First-principles data

[SevenNet-0 (machine-learned potential)] Ti2Nb2CN3 [P2/m, monoclinic]: compression modulus = 269 GPa